Calculated properties

When La₆FeSn₂ [Fm3̄m, #225] is calculated with r²SCAN, the intraband plasma frequency is 2.94 eV, the rms electron group velocity at EF is 3.91 ×10⁵ m/s and the λ × ρ0 is 22.9 ×10⁻¹⁶ Ω m². When Mg₁₄AlSi [Amm2, #38] is calculated with r²SCAN, the intraband plasma frequency is 5.07 eV, the rms electron group velocity at EF is 7.62 ×10⁵ m/s, the λ × ρ0 is 15.4 ×10⁻¹⁶ Ω m², the smallest principal plasma frequency is 4.74 eV, the maximum plasma frequency is 5.36 eV and the best-axis ρλ is 13.9 ×10⁻¹⁶ Ω m². When Ta₆C₅ [P3₁12, #151] is calculated with r²SCAN, the intraband plasma frequency is 2.72 eV, the rms electron group velocity at EF is 3.62 ×10⁵ m/s, the λ × ρ0 is 26.5 ×10⁻¹⁶ Ω m², the smallest principal plasma frequency is 2.19 eV, the maximum plasma frequency is 2.95 eV and the best-axis ρλ is 21.6 ×10⁻¹⁶ Ω m². We ran r²SCAN on MgPd₂In [P4/mmm, #123] and found that its intraband plasma frequency is 7.56 eV, its rms electron group velocity at EF is 10.1 ×10⁵ m/s, its λ × ρ0 is 8.83 ×10⁻¹⁶ Ω m², its smallest principal plasma frequency is 7.19 eV, its maximum plasma frequency is 7.75 eV and its best-axis ρλ is 8.53 ×10⁻¹⁶ Ω m².